intermetallic Zn2In2Ga [P4/mbm] by r2SCAN → magnitude of the In quadrupole coupling constant 114 MHz, highest zero-field quadrupole resonance frequency of the In nuclei 18.3 MHz, EFG V_zz (Ga) 7.06 ×10²¹ V/m², η of the EFG at Ga 0.00, magnitude of the Ga quadrupole coupling constant 29.2 MHz, highest zero-field quadrupole resonance frequency of the Ga nuclei 14.6 MHz
sodium lithium tungsten oxide (NaLiWO4) [I-4] by PET-OMat-S (machine-learned potential) → G_VRH 9.52 GPa, Hill-averaged Young's modulus 25.64 GPa, C11 37.49 GPa, C12 21.09 GPa, C13 24.90 GPa, C33 34.35 GPa
Pna21 bismuth indate (100) with a Pnma strontium stannate (001) overlayer by r²SCAN+rVV10 with HSE06 band edges → valence band offset E_v(film) − E_v(substrate) -0.921 eV, conduction band offset E_c(film) − E_c(substrate) -1.19 eV
Zr2Hf2CN3 [P-3m1] by r²SCAN+rVV10 → E_f -1.77 eV/atom
intermetallic ScMgPt2Ga4 [Amm2], (102) facet, terminated by half a plane of Mg over Sc and, on the other side, terminated by half a plane of Mg over Ga by r2SCAN → surface energy γ̄ (mean of top and bottom surfaces) 1.31 J/m^2, isotropic part of the mean tensile surface stress 0.5 N/m
tantalum cobalt phosphide (Ta2Co12P7) [P-6] by r2SCAN (remark: metallic, and in good metals electrons carry most of the heat) → Pugh's ductility index (B/G) 2.20, speed of sound (longitudinal) 6.59 km s⁻¹, transverse elastic wave velocity v_t 3.51 km s⁻¹, mean sound velocity v_m 3.92 km s⁻¹, θ_Debye 522 K, κ_min 1.5 W/m-K
intermetallic Mg2NiRh [P4/mmm] by r2SCAN → Fermi-level DOS projected onto Ni 3d orbitals (per eV per Ni atom) 0.48, Fermi-level DOS projected onto Rh 4d orbitals (per eV per Rh atom) 0.43
YNbSn [P4/nmm] by r2SCAN → EFG V_zz (Y) -3.33 ×10²¹ V/m², η of the EFG at Y 0.00, EFG V_zz (Nb) 2.24 ×10²¹ V/m², η of the EFG at Nb 0.00, magnitude of the Nb quadrupole coupling constant 17.3 MHz, highest zero-field quadrupole resonance frequency of the Nb nuclei 2.89 MHz